First-principles data

orthorhombic Rb<sub>2</sub>Te<sub>3</sub> [No. 36] / r²SCAN+rVV10 / volume of the conventional unit cell 806.4 Å³ / number of formula units Z 4
monoclinic Mg<sub>2</sub>LaTaO<sub>6</sub> [No. 14] / PBEsol / volume of the conventional unit cell 245.2 Å³ / number of formula units Z 2 / volume per atom 12.26 Å³
rhombohedral BiMg<sub>2</sub>Sb<sub>3</sub>I<sub>4</sub> [No. 160] / HSE06+D3 / volume of the conventional unit cell (hexagonal axes) 990.9 Å³ / number of formula units Z 3
Na2AlBC2 [P-6m2] / PBEsol / volume of the conventional unit cell (Z = 1) 74.83 Å³
orthorhombic manganese orthostannate [No. 55] / r²SCAN+U / volume of the conventional unit cell 161.6 Å³ / number of atoms in the cell 14
tetragonal AgCuZnSiTe<sub>4</sub> [No. 82] / LDA / volume of the conventional unit cell (Z = 2) 428.5 Å³
triclinic Mo<sub>4</sub>Se<sub>5</sub>STe<sub>2</sub> [No. 1] / HSE06+D3(BJ) / volume of the conventional unit cell 235.8 Å³ / number of formula units Z 1 / volume per atom 19.65 Å³
orthorhombic Be<sub>2</sub>PdO<sub>4</sub> [No. 65] / r²SCAN / volume of the conventional unit cell (14 atoms) 118.3 Å³